DFT results

Task: estimate the DFT (r2SCAN) result for intermetallic Sr5InAl2 [I4/mcm, no. 140] (remark: metallic, and in good metals electrons carry most of the heat).
Answer: bulk over shear modulus 1.85, longitudinal sound speed 3.56 km/s, transverse sound speed 2.00 km/s, mean sound speed 2.22 km/s, Debye temperature 196 K and minimum lattice thermal conductivity 0.37 W/(m K)

Q: What does DFT (r2SCAN) give for the samarium indium nitride Sm3InN [Pm-3m, no. 221] (remark: metallic, and in good metals electrons carry most of the heat)?
A: The bulk over shear modulus is 1.39, the longitudinal sound speed is 4.60 km/s, the transverse sound speed is 2.79 km/s, the mean sound speed is 3.08 km/s, the Debye temperature is 318 K and the minimum lattice thermal conductivity is 0.68 W/(m K).

Q: What does r2SCAN+U give for inverse spinel nickel manganite [Imma, no. 74]?
A: The bulk over shear modulus is 3.08, the longitudinal sound speed is 6.95 km/s, the transverse sound speed is 3.30 km/s, the mean sound speed is 3.72 km/s, the Debye temperature is 504 K and the minimum lattice thermal conductivity is 1.6 W/(m K).

Task: estimate the DFT (r2SCAN) result for intermetallic V4Fe5Ga [P4/mmm, no. 123] (remark: metallic, and in good metals electrons carry most of the heat).
Answer: bulk over shear modulus 1.24, longitudinal sound speed 5.68 km/s, transverse sound speed 3.54 km/s, mean sound speed 3.90 km/s, Debye temperature 501 K and minimum lattice thermal conductivity 1.3 W/(m K)

Q: What does DFT (r2SCAN) give for intermetallic Ba7In4 [P-6m2, no. 187] (remark: metallic, and in good metals electrons carry most of the heat)?
A: The bulk over shear modulus is 3.13, the longitudinal sound speed is 2.37 km/s, the transverse sound speed is 1.12 km/s, the mean sound speed is 1.26 km/s, the Debye temperature is 105 K and the minimum lattice thermal conductivity is 0.20 W/(m K).

Q: What does DFT (r2SCAN) give for double perovskite Cs2KBiF6?
A: The bulk over shear modulus is 2.15, the longitudinal sound speed is 3.34 km/s, the transverse sound speed is 1.79 km/s, the mean sound speed is 2.00 km/s, the Debye temperature is 212 K and the minimum lattice thermal conductivity is 0.49 W/(m K).

Task: estimate the DFT (r2SCAN) result for Sc6PTe3S2 [C2/m, no. 12] (remark: metallic, and in good metals electrons carry most of the heat).
Answer: bulk over shear modulus 1.57, longitudinal sound speed 5.64 km/s, transverse sound speed 3.31 km/s, mean sound speed 3.67 km/s, Debye temperature 393 K and minimum lattice thermal conductivity 0.88 W/(m K)

Q: What does DFT (r2SCAN) give for La2ZnAl [P4/mmm] (remark: metallic, and in good metals electrons carry most of the heat)?
A: The bulk over shear modulus is 1.81, the longitudinal sound speed is 3.82 km/s, the transverse sound speed is 2.15 km/s, the mean sound speed is 2.39 km/s, the Debye temperature is 237 K and the minimum lattice thermal conductivity is 0.50 W/(m K).

Q: What does DFT (r2SCAN) give for intermetallic SrCa3Rh [P-1, no. 2] (remark: metallic, and in good metals electrons carry most of the heat)?
A: The bulk over shear modulus is 1.87, the longitudinal sound speed is 3.53 km/s, the transverse sound speed is 1.97 km/s, the mean sound speed is 2.20 km/s, the Debye temperature is 198 K and the minimum lattice thermal conductivity is 0.38 W/(m K).

Task: estimate the r2SCAN+rVV10 result for Ag2SnTeS2 [Imm2, no. 44].
Answer: bulk over shear modulus 4.68, longitudinal sound speed 3.49 km/s, transverse sound speed 1.42 km/s, mean sound speed 1.61 km/s, Debye temperature 160 K and minimum lattice thermal conductivity 0.39 W/(m K)

Task: estimate the DFT (r2SCAN) result for Sc2CuIn8 [P4/mmm] (remark: metallic, and in good metals electrons carry most of the heat).
Answer: bulk over shear modulus 3.32, longitudinal sound speed 3.57 km/s, transverse sound speed 1.65 km/s, mean sound speed 1.86 km/s, Debye temperature 197 K and minimum lattice thermal conductivity 0.48 W/(m K)

Task: estimate the DFT (r2SCAN) result for Rb2W3O9(TeO3) [P31c, no. 159].
Answer: bulk over shear modulus 2.13, longitudinal sound speed 3.91 km/s, transverse sound speed 2.10 km/s, mean sound speed 2.35 km/s, Debye temperature 279 K and minimum lattice thermal conductivity 0.72 W/(m K)

Q: What does DFT (r2SCAN) give for the lanthanum yttrium sulfide LaY3S6 [P2_1/m, no. 11]?
A: The bulk over shear modulus is 2.12, the longitudinal sound speed is 5.44 km/s, the transverse sound speed is 2.93 km/s, the mean sound speed is 3.27 km/s, the Debye temperature is 337 K and the minimum lattice thermal conductivity is 0.75 W/(m K).

Q: What does DFT (r2SCAN) give for Cu2InRuO6 [P-1]?
A: The bulk over shear modulus is 2.28, the longitudinal sound speed is 5.49 km/s, the transverse sound speed is 2.89 km/s, the mean sound speed is 3.23 km/s, the Debye temperature is 430 K and the minimum lattice thermal conductivity is 1.3 W/(m K).

Task: estimate the DFT (r2SCAN) result for intermetallic Zr5TaRh6 [C2/m, no. 12] (remark: metallic, and in good metals electrons carry most of the heat).
Answer: bulk over shear modulus 3.16, longitudinal sound speed 5.15 km/s, transverse sound speed 2.43 km/s, mean sound speed 2.74 km/s, Debye temperature 312 K and minimum lattice thermal conductivity 0.82 W/(m K)

Q: What does DFT (r2SCAN) give for intermetallic Zr5Ru4Cu [P4/mmm, no. 123] (remark: metallic, and in good metals electrons carry most of the heat)?
A: The bulk over shear modulus is 2.29, the longitudinal sound speed is 5.58 km/s, the transverse sound speed is 2.93 km/s, the mean sound speed is 3.28 km/s, the Debye temperature is 378 K and the minimum lattice thermal conductivity is 0.95 W/(m K).

Q: What does DFT (r2SCAN) give for the magnesium hafnium phosphide MgHfP2 [R-3m, no. 166] (remark: metallic, and in good metals electrons carry most of the heat)?
A: The bulk over shear modulus is 1.63, the longitudinal sound speed is 5.44 km/s, the transverse sound speed is 3.16 km/s, the mean sound speed is 3.51 km/s, the Debye temperature is 393 K and the minimum lattice thermal conductivity is 0.93 W/(m K).

Q: What does DFT (r2SCAN) give for samarium tantalate [C2/c, no. 15]?
A: The bulk over shear modulus is 2.16, the longitudinal sound speed is 5.46 km/s, the transverse sound speed is 2.92 km/s, the mean sound speed is 3.26 km/s, the Debye temperature is 415 K and the minimum lattice thermal conductivity is 1.1 W/(m K).

Task: estimate the DFT (r2SCAN) result for the magnesium zirconium nitride MgZrN2 [Pnma, no. 62].
Answer: bulk over shear modulus 2.12, longitudinal sound speed 7.62 km/s, transverse sound speed 4.10 km/s, mean sound speed 4.57 km/s, Debye temperature 575 K and minimum lattice thermal conductivity 1.6 W/(m K)

Q: What does r2SCAN+U give for Ni5P6TeO24 [R3, no. 146]?
A: The bulk over shear modulus is 2.14, the longitudinal sound speed is 6.98 km/s, the transverse sound speed is 3.75 km/s, the mean sound speed is 4.18 km/s, the Debye temperature is 546 K and the minimum lattice thermal conductivity is 1.5 W/(m K).

Task: estimate the DFT (r2SCAN) result for Zr5Au3S [P63/mcm] (remark: metallic, and in good metals electrons carry most of the heat).
Answer: bulk over shear modulus 2.57, longitudinal sound speed 4.56 km/s, transverse sound speed 2.31 km/s, mean sound speed 2.59 km/s, Debye temperature 286 K and minimum lattice thermal conductivity 0.70 W/(m K)

Task: estimate the DFT (r2SCAN) result for the calcium nickel phosphide CaNi4P3 [P4/mmm, no. 123] (remark: metallic, and in good metals electrons carry most of the heat).
Answer: bulk over shear modulus 1.94, longitudinal sound speed 6.50 km/s, transverse sound speed 3.59 km/s, mean sound speed 4.01 km/s, Debye temperature 505 K and minimum lattice thermal conductivity 1.4 W/(m K)

Task: estimate the DFT (r2SCAN) result for the zirconium aluminum nitride Zr3Al3N [Fd-3m, no. 227] (remark: metallic, and in good metals electrons carry most of the heat).
Answer: bulk over shear modulus 1.53, longitudinal sound speed 7.12 km/s, transverse sound speed 4.21 km/s, mean sound speed 4.67 km/s, Debye temperature 546 K and minimum lattice thermal conductivity 1.3 W/(m K)

Q: What does DFT (r2SCAN) give for the platinum gallium silicide Pt2GaSi [P2_1/m, no. 11] (remark: metallic, and in good metals electrons carry most of the heat)?
A: The bulk over shear modulus is 2.57, the longitudinal sound speed is 4.45 km/s, the transverse sound speed is 2.25 km/s, the mean sound speed is 2.52 km/s, the Debye temperature is 302 K and the minimum lattice thermal conductivity is 0.80 W/(m K).